Computed values

Task: estimate the r2SCAN meta-GGA result for KNa₂NpO₅ (Immm).
Answer: shortest Np–O distance 1.93 angstrom, shortest Na–O distance 2.29 angstrom and shortest K–O distance 2.97 angstrom

Q: What does r2SCAN+rVV10 give for K2CaHfSe4 (P2/m)?
A: The shortest Hf–Se distance is 2.66 angstrom, the shortest Ca–Se distance is 2.90 angstrom and the shortest K–Se distance is 3.16 angstrom.

Q: What does r2SCAN meta-GGA give for B19 WIr?
A: The shortest W–Ir distance is 2.72 angstrom.

Q: What does r2SCAN+U give for BaIn2TiF8 (P2/m)?
A: The shortest Ti–F distance is 1.84 angstrom, the shortest In–F distance is 2.52 angstrom and the shortest Ba–F distance is 2.66 angstrom.

Q: What does r2SCAN+rVV10 give for CsRb₃W₂S₈ (P-3m1)?
A: The shortest W–S distance is 2.17 angstrom, the shortest Rb–S distance is 3.17 angstrom and the shortest Cs–S distance is 3.43 angstrom.

Task: estimate the r2SCAN meta-GGA result for Au₇In₂Bi (Cmmm).
Answer: shortest Au–In distance 2.75 angstrom, distance between nearest gold atoms 2.77 angstrom and shortest Au–Bi distance 3.07 angstrom

Q: What does r2SCAN meta-GGA give for Sc₄FeCo (P4/mmm)?
A: The shortest Sc–Co distance is 2.72 angstrom and the shortest Sc–Fe distance is 2.73 angstrom.

Task: estimate the r2SCAN+rVV10 result for SrEuI₄ (P2/m).
Answer: shortest Eu–I distance 3.24 angstrom and shortest Sr–I distance 3.27 angstrom

Q: What does r2SCAN meta-GGA give for Zr₂Zn₃Al (Fmmm)?
A: The distance between nearest zinc atoms is 2.46 angstrom, the shortest Zn–Al distance is 2.49 angstrom, the shortest Zr–Zn distance is 2.94 angstrom and the shortest Zr–Al distance is 2.96 angstrom.

Task: estimate the r2SCAN+U result for V₆O₇F₅ (P1).
Answer: shortest V–O distance 1.79 angstrom and shortest V–F distance 2.02 angstrom

Q: What does r2SCAN meta-GGA give for Hf₃Zr₃MnBi₂ (P-62m)?
A: The shortest Hf–Mn distance is 2.64 angstrom, the shortest Hf–Bi distance is 3.05 angstrom and the shortest Zr–Mn distance is 3.05 angstrom.

Q: What does r2SCAN meta-GGA give for Y₂Mg₃Ga₂ (C2/m)?
A: The distance between nearest gallium atoms is 2.54 angstrom, the shortest Mg–Ga distance is 2.78 angstrom and the shortest Y–Ga distance is 3.02 angstrom.

Q: What does r2SCAN+rVV10 give for Mg₁₀AuBi₄ (I4/m)?
A: The shortest Mg–Au distance is 2.68 angstrom and the shortest Mg–Bi distance is 2.96 angstrom.

Task: estimate the r2SCAN meta-GGA result for Mg₄PdBi (C2/c).
Answer: shortest Mg–Pd distance 2.64 angstrom and shortest Mg–Bi distance 3.01 angstrom

Task: estimate the r2SCAN meta-GGA result for MoNi₅Cu₂ (I4/mmm).
Answer: shortest Ni–Cu distance 2.49 angstrom, shortest Mo–Ni distance 2.50 angstrom and distance between nearest nickel atoms 2.50 angstrom

Q: What does r2SCAN meta-GGA give for Ba₄GeSb (C2/c)?
A: The shortest Ba–Ge distance is 3.37 angstrom and the shortest Ba–Sb distance is 3.61 angstrom.

Q: What does r2SCAN meta-GGA give for Ag₃ZnIn (P-1)?
A: The shortest Ag–Zn distance is 2.65 angstrom and the shortest Ag–In distance is 2.82 angstrom.

Q: What does r2SCAN meta-GGA give for AuCu3-type UIn₃?
A: The shortest U–In distance is 3.27 angstrom.

Q: What does r2SCAN meta-GGA give for YPd₅Sb (P4/mmm)?
A: The shortest Pd–Sb distance is 2.65 angstrom, the distance between nearest palladium atoms is 2.90 angstrom and the shortest Y–Pd distance is 2.90 angstrom.

Task: estimate the r2SCAN meta-GGA result for SrIrBN (P4/nmm).
Answer: shortest B–N distance 1.39 angstrom, shortest Ir–B distance 2.29 angstrom and shortest Sr–N distance 2.63 angstrom

Task: estimate the r2SCAN meta-GGA result for Zr₂PdGe₂ (P4/mbm).
Answer: distance between nearest germanium atoms 2.48 angstrom, shortest Pd–Ge distance 2.59 angstrom and shortest Zr–Ge distance 2.73 angstrom

Q: What does r2SCAN+rVV10 give for Y₄InAsTe₂ (P2/m)?
A: The shortest Y–As distance is 2.91 angstrom, the shortest Y–In distance is 2.98 angstrom and the shortest Y–Te distance is 3.08 angstrom.

Q: What does r2SCAN+U give for Bi₂FeGaO₆ (Cm)?
A: The shortest Ga–O distance is 1.83 angstrom, the shortest Fe–O distance is 1.84 angstrom and the shortest Bi–O distance is 2.18 angstrom.

Task: estimate the r2SCAN+rVV10 result for LaGdPI2 (P3m1).
Answer: shortest Gd–P distance 2.84 angstrom, shortest La–P distance 2.95 angstrom, shortest Gd–I distance 3.16 angstrom and shortest La–I distance 3.27 angstrom

Task: estimate the r2SCAN meta-GGA result for Ni₁₃Au₃ (Amm2).
Answer: distance between nearest nickel atoms 2.40 angstrom and shortest Ni–Au distance 2.52 angstrom

Task: estimate the r2SCAN meta-GGA result for VMoRuPt (Pmmm).
Answer: shortest Mo–Ru distance 2.70 angstrom and shortest V–Pt distance 2.70 angstrom

Task: estimate the r2SCAN+U result for FrMnF4 (P4/n).
Answer: shortest Mn–F distance 1.83 angstrom and shortest Fr–F distance 3.12 angstrom

Task: estimate the r2SCAN meta-GGA result for Tl₄HgU₃O₁₂ (Im-3m).
Answer: shortest U–O distance 1.95 angstrom, shortest Hg–O distance 2.39 angstrom and shortest Tl–O distance 3.07 angstrom

Q: What does r2SCAN+rVV10 give for K₆CaCl₈ (Fm-3m)?
A: The shortest Ca–Cl distance is 2.75 angstrom and the shortest K–Cl distance is 3.10 angstrom.

Q: What does r2SCAN+U give for CaMn(CO₃)₂ (R-3)?
A: The shortest C–O distance is 1.29 angstrom, the shortest Mn–O distance is 2.19 angstrom and the shortest Ca–O distance is 2.37 angstrom.

Task: estimate the r2SCAN meta-GGA result for Zn₂In₂Bi (P4/mbm).
Answer: distance between nearest zinc atoms 2.51 angstrom, shortest Zn–Bi distance 2.99 angstrom and shortest Zn–In distance 2.99 angstrom

Q: What does r2SCAN meta-GGA give for ScCoIr₂Ga₄ (R-3m)?
A: The shortest Co–Ga distance is 2.51 angstrom, the shortest Ir–Ga distance is 2.51 angstrom and the shortest Sc–Ga distance is 2.81 angstrom.